r²SCAN, harmonic run on SiO2 (space group No. 167) finished: high-to-low edge ratio of the lowest-lying vibrational band gap at the r2SCAN level (1 if no gap opens) = 1.26, DFT-r2SCAN zero point energy = 105.6 meV per atom, r2SCAN vibrational entropy at 298 K = 38.7 J/(mol K); vs expt.: SiO2 (phase not stated): standard entropy 41.84 J/(mol K) (298 K)
r²SCAN, harmonic run on Sr29La2O32 (space group Cmmm) finished: high-to-low edge ratio of the lowest-lying vibrational band gap at the r2SCAN level (1 if no gap opens) = 1, DFT-r2SCAN zero point energy = 41.6 meV per atom, r2SCAN vibrational entropy at 298 K = 1726 J/(mol K)
r²SCAN, harmonic run on Al7C3N3 (space group P63mc) finished: high-to-low edge ratio of the lowest-lying vibrational band gap at the r2SCAN level (1 if no gap opens) = 1, DFT-r2SCAN zero point energy = 91.1 meV per atom, r2SCAN vibrational entropy at 298 K = 151 J/(mol K)
r²SCAN+rVV10, harmonic run on NaCa3AlAs2Se2 (space group No. 10) finished: high-to-low edge ratio of the lowest-lying vibrational band gap at the r2SCAN level (1 if no gap opens) = 1, DFT-r2SCAN zero point energy = 31.9 meV per atom, r2SCAN vibrational entropy at 298 K = 294.3 J/(mol K)
r²SCAN, harmonic run on ZnWN2 (space group P63mc) finished: high-to-low edge ratio of the lowest-lying vibrational band gap at the r2SCAN level (1 if no gap opens) = 1.04, DFT-r2SCAN zero point energy = 73.4 meV per atom, r2SCAN vibrational entropy at 298 K = 73.2 J/(mol K)
r²SCAN, harmonic run on HfSnO4 (space group Cmmm) finished: high-to-low edge ratio of the lowest-lying vibrational band gap at the r2SCAN level (1 if no gap opens) = 1, DFT-r2SCAN zero point energy = 68.1 meV per atom, r2SCAN vibrational entropy at 298 K = 113.4 J/(mol K)
r²SCAN, harmonic run on YGeSi (space group No. 63), element: Ge finished: high-to-low edge ratio of the lowest-lying vibrational band gap at the r2SCAN level (1 if no gap opens) = 1.25, DFT-r2SCAN zero point energy = 33.3 meV per atom, r2SCAN vibrational entropy at 298 K = 97.5 J/(mol K), centroid of the Ge-projected phonon DOS calculated with r2SCAN = 115 cm⁻¹, r²SCAN average force constant of germanium = 60 N/m, RMS displacement of Ge along one axis at 0 K (r2SCAN) = 0.0464 Å
r²SCAN, harmonic run on Zr4N5 (space group No. 12) finished: high-to-low edge ratio of the lowest-lying vibrational band gap at the r2SCAN level (1 if no gap opens) = 1, DFT-r2SCAN zero point energy = 66.4 meV per atom, r2SCAN vibrational entropy at 298 K = 162.0 J/(mol K)
r²SCAN, harmonic run on Zn2Ge3O8 (space group No. 12) finished: high-to-low edge ratio of the lowest-lying vibrational band gap at the r2SCAN level (1 if no gap opens) = 1, DFT-r2SCAN zero point energy = 75.6 meV per atom, r2SCAN vibrational entropy at 298 K = 213 J/(mol K)
r²SCAN, harmonic run on BaMgPt2O6 (space group No. 162) finished: high-to-low edge ratio of the lowest-lying vibrational band gap at the r2SCAN level (1 if no gap opens) = 1.04, DFT-r2SCAN zero point energy = 68.7 meV per atom, r2SCAN vibrational entropy at 298 K = 197 J/(mol K)
r²SCAN, harmonic run on B1 TaC finished: high-to-low edge ratio of the lowest-lying vibrational band gap at the r2SCAN level (1 if no gap opens) = 3.13, DFT-r2SCAN zero point energy = 68.9 meV per atom, r2SCAN vibrational entropy at 298 K = 42.6 J/(mol K); vs expt.: standard entropy 10.1 cal/(mol K) (298 K, S298 - S0, without zero-point entropy)
r²SCAN+rVV10, harmonic run on Sn3As4 (space group No. 215) finished: high-to-low edge ratio of the lowest-lying vibrational band gap at the r2SCAN level (1 if no gap opens) = 1, DFT-r2SCAN zero point energy = 26.8 meV per atom, r2SCAN vibrational entropy at 298 K = 270.2 J/(mol K)
r²SCAN, harmonic run on Pt2Ti9N8 (space group No. 166) finished: high-to-low edge ratio of the lowest-lying vibrational band gap at the r2SCAN level (1 if no gap opens) = 1.44, DFT-r2SCAN zero point energy = 66.9 meV per atom, r2SCAN vibrational entropy at 298 K = 361 J/(mol K)
harmonic phonons (r²SCAN, with PBEsol+U's Born charges) run on ZrCuSiAs-type LaMnAsO finished: high-to-low edge ratio of the lowest-lying vibrational band gap at the r2SCAN level (1 if no gap opens) = 1.08, DFT-r2SCAN zero point energy = 38.3 meV per atom, r2SCAN vibrational entropy at 298 K = 121.2 J/(mol K), harmonic heat capacity CV at 298 K (r2SCAN) = 90.4 J/(mol K)
r²SCAN, harmonic run on LaHSiO3 (space group No. 190) finished: high-to-low edge ratio of the lowest-lying vibrational band gap at the r2SCAN level (1 if no gap opens) = 1.05, DFT-r2SCAN zero point energy = 96.5 meV per atom, r2SCAN vibrational entropy at 298 K = 99.6 J/(mol K)
r²SCAN, harmonic run on Zr2CdN (space group P63/mmc) finished: high-to-low edge ratio of the lowest-lying vibrational band gap at the r2SCAN level (1 if no gap opens) = 1.73, DFT-r2SCAN zero point energy = 43.3 meV per atom, r2SCAN vibrational entropy at 298 K = 116.0 J/(mol K)
r²SCAN, harmonic run on Co4GaGe3 (space group No. 146) finished: high-to-low edge ratio of the lowest-lying vibrational band gap at the r2SCAN level (1 if no gap opens) = 1.04, DFT-r2SCAN zero point energy = 36.8 meV per atom, r2SCAN vibrational entropy at 298 K = 228.0 J/(mol K)
r²SCAN, harmonic run on Sc2NiCu (space group No. 221) finished: high-to-low edge ratio of the lowest-lying vibrational band gap at the r2SCAN level (1 if no gap opens) = 1, DFT-r2SCAN zero point energy = 28.2 meV per atom, r2SCAN vibrational entropy at 298 K = 143.2 J/(mol K)
r²SCAN, harmonic run on Ni2B (space group I4/mcm) finished: high-to-low edge ratio of the lowest-lying vibrational band gap at the r2SCAN level (1 if no gap opens) = 1.11, DFT-r2SCAN zero point energy = 56.9 meV per atom, r2SCAN vibrational entropy at 298 K = 61.5 J/(mol K); vs expt.: standard entropy 66.3 J/(mol K) (tetragonal, 298 K)
r²SCAN, harmonic run on Ba8Bi3AsSe2 (space group No. 5) finished: high-to-low edge ratio of the lowest-lying vibrational band gap at the r2SCAN level (1 if no gap opens) = 1, DFT-r2SCAN zero point energy = 14.2 meV per atom, r2SCAN vibrational entropy at 298 K = 727 J/(mol K)
r²SCAN+rVV10, harmonic run on Ba2HfS4 (space group No. 139) finished: high-to-low edge ratio of the lowest-lying vibrational band gap at the r2SCAN level (1 if no gap opens) = 1.16, DFT-r2SCAN zero point energy = 29.2 meV per atom, r2SCAN vibrational entropy at 298 K = 266.0 J/(mol K)
r²SCAN, harmonic run on Ca3BN3 (space group No. 123) finished: high-to-low edge ratio of the lowest-lying vibrational band gap at the r2SCAN level (1 if no gap opens) = 1.02, DFT-r2SCAN zero point energy = 74.3 meV per atom, r2SCAN vibrational entropy at 298 K = 135.1 J/(mol K)
r²SCAN, harmonic run on L12 FePd3 (space group No. 221) finished: high-to-low edge ratio of the lowest-lying vibrational band gap at the r2SCAN level (1 if no gap opens) = 1, DFT-r2SCAN zero point energy = 27.5 meV per atom, r2SCAN vibrational entropy at 298 K = 142.4 J/(mol K)
r²SCAN, harmonic run on PdAl (space group P213) finished: high-to-low edge ratio of the lowest-lying vibrational band gap at the r2SCAN level (1 if no gap opens) = 1.3, DFT-r2SCAN zero point energy = 38.4 meV per atom, r2SCAN vibrational entropy at 298 K = 57.2 J/(mol K)
r²SCAN+rVV10, harmonic run on Na2PtSe2 (space group No. 36) finished: high-to-low edge ratio of the lowest-lying vibrational band gap at the r2SCAN level (1 if no gap opens) = 1, DFT-r2SCAN zero point energy = 26.6 meV per atom, r2SCAN vibrational entropy at 298 K = 187.5 J/(mol K)
r²SCAN, harmonic run on Sr3TaAs3O (space group Pnma) finished: high-to-low edge ratio of the lowest-lying vibrational band gap at the r2SCAN level (1 if no gap opens) = 1.35, DFT-r2SCAN zero point energy = 31.8 meV per atom, r2SCAN vibrational entropy at 298 K = 289.6 J/(mol K)
r²SCAN, harmonic run on TiBeB (space group Imma) finished: high-to-low edge ratio of the lowest-lying vibrational band gap at the r2SCAN level (1 if no gap opens) = 1, DFT-r2SCAN zero point energy = 88.1 meV per atom, r2SCAN vibrational entropy at 298 K = 36.9 J/(mol K)
r²SCAN+rVV10, harmonic run on Mg2ZnAs2 (space group No. 156), element: Mg finished: high-to-low edge ratio of the lowest-lying vibrational band gap at the r2SCAN level (1 if no gap opens) = 1.07, DFT-r2SCAN zero point energy = 31.8 meV per atom, r2SCAN vibrational entropy at 298 K = 166.5 J/(mol K), centroid of the Mg-projected phonon DOS calculated with r2SCAN = 214 cm⁻¹, r²SCAN average force constant of magnesium = 75 N/m, RMS displacement of Mg along one axis at 0 K (r2SCAN) = 0.0628 Å
r²SCAN, harmonic run on FeCo2Pd2Pt (space group Amm2) finished: high-to-low edge ratio of the lowest-lying vibrational band gap at the r2SCAN level (1 if no gap opens) = 1, DFT-r2SCAN zero point energy = 29.8 meV per atom, r2SCAN vibrational entropy at 298 K = 202.8 J/(mol K)
r²SCAN, harmonic run on B11 TiAg (space group P4/nmm) finished: high-to-low edge ratio of the lowest-lying vibrational band gap at the r2SCAN level (1 if no gap opens) = 1, DFT-r2SCAN zero point energy = 30.9 meV per atom, r2SCAN vibrational entropy at 298 K = 68.0 J/(mol K)
r²SCAN, harmonic run on LaYTe3 (space group No. 62) finished: high-to-low edge ratio of the lowest-lying vibrational band gap at the r2SCAN level (1 if no gap opens) = 1, DFT-r2SCAN zero point energy = 19.2 meV per atom, r2SCAN vibrational entropy at 298 K = 221.0 J/(mol K), harmonic vibrational heat capacity per unit volume at 298 K calculated with r2SCAN = 1.243 MJ/(m³·K)
r²SCAN, harmonic run on rock salt NbC (space group No. 225) finished: high-to-low edge ratio of the lowest-lying vibrational band gap at the r2SCAN level (1 if no gap opens) = 2.17, DFT-r2SCAN zero point energy = 69.8 meV per atom, r2SCAN vibrational entropy at 298 K = 36.4 J/(mol K); vs expt.: standard entropy 8.9 cal/(mol K) (298 K)